Calculated properties

barite-type BaSeO$_{4}$ by DFT (r2SCAN) → mean Bader atomic volume of barium 24.0 Å3, mean Bader atomic volume of selenium 8.1 Å3, mean Bader atomic volume of oxygen 15.7 Å3
TiO(NO3)2 (P21/m) by r2SCAN+rVV10 → atomic volume 12 Å3/atom
triclinic MoNi$_{3}$Pt (P-1) by DFT (r2SCAN) → plasma frequency 3.76 eV, rms band velocity at the Fermi level 2.53 ×10⁵ m/s, interconnect figure of merit ρλ 10.1 ×10⁻¹⁶ Ω m², minimum unscreened plasma frequency 2.97 eV, maximum plasma frequency 4.34 eV, figure of merit ρλ along the optimal transport axis 7.77 ×10⁻¹⁶ Ω m²
hexagonal Ti$_{2}$TaCu$_{6}$ (P6/mmm), (10-10) face, film thickness 12.6 Å by DFT (LDA) → computed bandgap 0.0 eV
tetragonal Nb$_{2}$W$_{3}$ (I4/mmm) by DFT (r2SCAN) → ρλ figure of merit along the worst transport axis 10.8 ×10⁻¹⁶ Ω m²
monoclinic Mg$_{2}$Hg$_{2}$STe$_{3}$ (Cm) by DFT (r2SCAN) → lattice parameter a 7.789 angstrom, lattice parameter b 4.511 angstrom, lattice constant c 14.60 angstrom, mass density 5.596 g/cc, mean NN distance 2.689 angstrom, average distance between S and its 4 nearest neighbours 2.625 angstrom
tetragonal CsAuI$_{3}$ perovskite by r2SCAN+rVV10 → bulk modulus B 16 GPa
monoclinic PuCe$_{3}$Ca$_{2}$N$_{6}$ (#12) by DFT (r2SCAN) → N(E$_{F}$) with SOC 0.87 per eV per atom
delafossite CuAlO2 (R-3m), temperature: 300 by r2SCAN+U → 4-phonon to total scattering rate ratio τ$_{4ph}$⁻¹/τ$_{tot}$⁻¹ for heat-carrying modes (phonon BTE, r2SCAN+U, 300 K) 10.9 %, phonon mean free path at 50% cumulative lattice thermal conductivity at room temperature (BTE, r2SCAN+U) 68.3 nm
VRuRhPt (Pmmm) by DFT (r2SCAN) → V$_{zz}$ at the V nucleus 0.80 ×10²¹ V/m², η$_{Q}$(V) 0.30, abs(C$_{Q}$) for V 1.01 MHz, highest NQR transition frequency for V 0.214 MHz, V$_{zz}$ at the Ru nucleus -3.71 ×10²¹ V/m²
orthorhombic Ga$_{2}$Se$_{3}$ by HSE06 with spin–orbit coupling → relaxation-time-normalized electrical conductivity of the undoped crystal at 900 K 0.00028 ×10¹⁸ per Ω m s
M-Nb2O5 (I4/mmm) by DFT (r2SCAN) (remark: has imaginary modes; without LO-TO splitting) → highest phonon wavenumber at q = 0 (without LO–TO splitting) 1017 cm⁻¹; vs experiment: Nb2O5 (H, P2/m): highest zone-centre phonon = 995 cm⁻¹ (298 K)
triclinic SrCaCo(PO$_{4}$)$_{2}$ (P-1), at a temperature of 300 K by r2SCAN+U → phononic part of the thermal conductivity 2.0 W/mK, k$_{L}$ (no isotope scattering) 2.0 W/mK, lattice thermal conductivity including grain-boundary scattering (100 nm grains) 1.7 W/mK, lattice thermal diffusivity 0.88 mm²/s, volumetric heat capacity at constant volume 2.27 MJ/(m³ K), heat-capacity-weighted relative anharmonic linewidth (% of phonon frequency) 3.0
tetragonal Cd$_{4}$ZnSe$_{5}$ (I-4) by Stillinger-Weber (force field) → atomic volume 27 Å3/atom
Li2HfSe3 (C2/m) by r2SCAN shifted to the HSE06 gap → refractive index at 589 nm normal to the ab plane 2.81, RI at 589 nm (along b) 3.09, real part of the refractive index for E ∥ a at 589 nm 3.09
monoclinic Cd$_{2}$Sn$_{2}$SbP$_{3}$ (C2) by r2SCAN+rVV10 (remark: without LO-TO splitting) → highest phonon wavenumber at q = 0 (without LO–TO splitting) 333 cm⁻¹
ZnIn2SnO6 (R3) by DFT (r2SCAN) → k²_max (thickness-shear mode) 1.9 %, highest transverse thin-film piezoelectric coefficient e$_{31}$,f 0.44 C/m2, (e$_{31}$,f²/ε)_max 1.8 GPa
La8NiGa2 (C2/m) by DFT (r2SCAN) → plasma frequency 2.18 eV, rms band velocity at the Fermi level 2.58 ×10⁵ m/s, interconnect figure of merit ρλ 28.7 ×10⁻¹⁶ Ω m², minimum unscreened plasma frequency 1.84 eV, maximum plasma frequency 2.34 eV, figure of merit ρλ along the optimal transport axis 25.0 ×10⁻¹⁶ Ω m²
Mg14VZn (P-6m2) by DFT (r2SCAN) → bulk modulus B 44 GPa
hexagonal Cd$_{3}$AlB$_{8}$ (P6/mmm) by DFT (r2SCAN) → atomic volume 10 Å3/atom
α-quartz SiO$_{2}$, Ga$_{Si}$ defect by hybrid DFT (HSE06) → E(+/0) - E$_{VBM}$ 0.15 eV, E$_{CBM}$ - E(+/0) 7.63 eV, E(0/−) - E$_{VBM}$ 1.38 eV, E$_{CBM}$ - E(0/−) 6.40 eV
tetragonal Sr$_{5}$Si$_{2}$P (I4/mcm) by DFT (r2SCAN) → V$_{zz}$ at the Si nucleus 3.62 ×10²¹ V/m², η$_{Q}$(Si) 0.36, V$_{zz}$ at the P nucleus 1.37 ×10²¹ V/m², η$_{Q}$(P) 0.00
hexagonal Zr$_{5}$Sb$_{3}$S (P6$_{3}$/mcm) by r2SCAN+rVV10 → bulk modulus B 126 GPa
Ti$_{3}$GaC$_{2}$ MAX phase by DFT-PBEsol → electronic DOS in a window of about ±0.4 eV centered on the Fermi energy 0.298 states/eV per atom, G$_{Hill}$ 135.2 GPa, Young's modulus (Voigt–Reuss–Hill average) 322.0 GPa, C11 380.2 GPa, C12 87.52 GPa, C13 79.86 GPa
amorphous In$_{0.57}$Hf$_{0.25}$Zn$_{0.18}$O$_{1.54}$ by r2SCAN+rVV10 (remark: a learned potential made the glass) → amorphous limit of thermal conductivity (Cahill–Pohl) at room temperature 0.86 W/mK, Cahill-Pohl minimum thermal conductivity at high temperature 0.95 W/mK, longitudinal sound speed c$_{L}$ 4.71 km/s, transverse speed of sound 2.34 km/s
tetragonal Gd$_{2}$Ag$_{2}$In (P4/mbm), lattice parameters set to Gd$_{2}$Ni$_{2}$In values by HSEsol → electronic DOS in a window of about ±0.2 eV centered on the Fermi energy 0.452 states/eV per atom, spin polarization near the Fermi level -11.16 %, highest spin moment of any atom 7.181 Bohr magnetons
monoclinic SrMgF$_{4}$ (P2$_{1}$) by DFT (r2SCAN) → mean Bader atomic volume of strontium 16.4 Å3, mean Bader atomic volume of magnesium 4.4 Å3, mean Bader atomic volume of fluorine 14.6 Å3
tetragonal Cd$_{2}$TeSe (P-4m2), Te$_{Cd}$ defect by r2SCAN+rVV10 with HSE06 band edges (remark: further charges may be stable) → E(2+/+) - E$_{VBM}$ 0.14 eV, E$_{CBM}$ - E(2+/+) 1.21 eV, E(+/0) - E$_{VBM}$ 0.49 eV, E$_{CBM}$ - E(+/0) 0.86 eV
schafarzikite-type CoAs$_{2}$O$_{4}$ by r2SCAN+U, Reuss's bound at 300 K → bulk modulus at room temperature (Reuss average, r2SCAN+U) 60.7 GPa
hexagonal MnMoN$_{2}$ (P6$_{3}$/mmc) by DFT (r2SCAN) → energy above the convex hull 0.0 meV atom⁻¹, E$_{coh}$ per atom 5.26 eV/atom, mass density 7.45 g/cc
tetragonal ScNi$_{2}$Si$_{2}$ (I4/mmm) by DFT (LDA) → formation energy from the elements -0.9 eV/atom
tetragonal Cu$_{2}$PdGa (P4/mmm) by DFT (r2SCAN) → ρλ figure of merit along the worst transport axis 8.35 ×10⁻¹⁶ Ω m²